Computed values

NbOsSn in F-43m, no. 216 / r2SCAN / magnetic moment per atom 0.00 μB/atom
FeSi53 in F-43m, no. 216 / r2SCAN / magnetic moment per atom 0.00 μB/atom
YMgCd2 in Fm-3m / PBEsol / magnetic moment per atom 0.00 μB/atom
Cs2NaScAs2 in Ibam, no. 72 / PBE / magnetic moment per atom 0.00 μB/atom